Computed values

[HSE03] In4Au4BiSb3 in P-43m, No. 215: cell volume V (12 atoms) = 307.6 Å³
[r²SCAN+rVV10] Na2SrThS4 in P2/m: cell volume V (Z = 1) = 198.8 Å³, volume per atom = 24.85 Å³
[PBEsol] Mg2GdAu in I4/mmm, No. 139: cell volume V (8 atoms) = 162.5 Å³
[revTPSS] Th2S3 in Pnma, No. 62: cell volume V = 460.6 Å³, number of formula units Z = 4, volume per atom = 23.03 Å³
[LDA] RuIr3 in Pmmm, No. 47: cell volume V (Z = 1) = 54.60 Å³, volume per atom = 13.65 Å³
[SevenNet-0 (machine-learned potential)] alpha-GeTe in R3m: cell volume V (hexagonal axes) = 170.6 Å³, number of formula units Z = 3
[r²SCAN+SOC] Mg4RhNi in P4/mmm: cell volume V (Z = 1) = 100.3 Å³, volume per atom = 16.71 Å³
[PET-OMat-S (machine-learned potential)] Ru2V2CN3 in Cmmm, No. 65: cell volume V = 151.4 Å³, number of formula units Z = 2
[r2SCAN] Pb2MgNpO8 in Cmmm: cell volume V = 325.2 Å³, number of formula units Z = 2, volume per atom = 13.55 Å³
[MACE-MPA-0 (machine-learned potential)] MnP-type WP in Pnma: cell volume V = 116.9 Å³, number of formula units Z = 4
[HSE06+D3] ZrSnS4 in P2/m, No. 10: cell volume V (6 atoms) = 130.4 Å³, volume per atom = 21.74 Å³
[r2SCAN] CsAgF2 in P4/mmm, No. 123: cell volume V (Z = 1) = 85.12 Å³, volume per atom = 21.28 Å³
[r²SCAN+rVV10] LiReBr6 in C2/m, No. 12: cell volume V (Z = 2) = 433.4 Å³
[PBE] Hf2TaN4 in Cmmm, No. 65: cell volume V = 178.9 Å³, number of formula units Z = 2, volume per atom = 12.78 Å³
[r²SCAN+rVV10] L12-ordered CrPt3: cell volume V (Z = 1) = 58.44 Å³, volume per atom = 14.61 Å³
[PET-OMAD-S+D3(BJ) (machine-learned potential)] δ-GaSe: cell volume V (Z = 8) = 366.3 Å³
[MACE-MPA-0 (machine-learned potential)] Zr4TeS3 in Pmm2: cell volume V = 156.1 Å³, number of formula units Z = 1
[r2SCAN] Na2ZnBe2O4 in C2/m, No. 12: cell volume V = 177.8 Å³, number of formula units Z = 2, volume per atom = 9.880 Å³
[PBE+U] AgMnAlF6 in P42nm: cell volume V = 242.1 Å³, number of formula units Z = 2
[PET-OMAD-S (machine-learned potential)] Fe2ZrSi2 in I4/mmm, No. 139: cell volume V = 134.3 Å³, number of atoms in the cell = 10
[PBE+U] Ruddlesden-Popper Eu3Ti2O7: cell volume V = 316.6 Å³, number of formula units Z = 2, volume per atom = 13.19 Å³
[vdW-DF2] SiClF3 in P2_1, No. 4: cell volume V (10 atoms) = 190.3 Å³
[r2SCAN] Zr4NiCu in I422: cell volume V (12 atoms) = 223.6 Å³
[r²SCAN+rVV10] Ba2Ir in P6_3/mmc, No. 194: cell volume V = 253.4 Å³, number of formula units Z = 2
[r²SCAN+rVV10] NaPdBr5 in C2/c, No. 15: cell volume V = 767.5 Å³, number of atoms in the cell = 28
[OFR2] hexagonal close-packed Zn: cell volume V = 28.42 Å³, number of atoms in the cell = 2
[r²SCAN+rVV10] VSbO4 in I4_1/amd, No. 141: cell volume V = 320.6 Å³, number of atoms in the cell = 24
[PBEsol] Ga2Al3As5 in R3m: cell volume V (hexagonal axes) = 683.2 Å³, number of atoms in the cell = 30
[PBE] TiTaSi4 in F222, No. 22: cell volume V (24 atoms) = 345.9 Å³, volume per atom = 14.41 Å³
[PBEsol] ScGa2Al3N6 in Cm: cell volume V (Z = 2) = 272.5 Å³, volume per atom = 11.35 Å³
[r²SCAN+D3(BJ)] TaNb3S5Te3 in P3m1, No. 156: cell volume V = 264.6 Å³, number of formula units Z = 1
[r2SCAN] ZrTa2C3 in I4/mmm, No. 139: cell volume V = 140.5 Å³, number of atoms in the cell = 12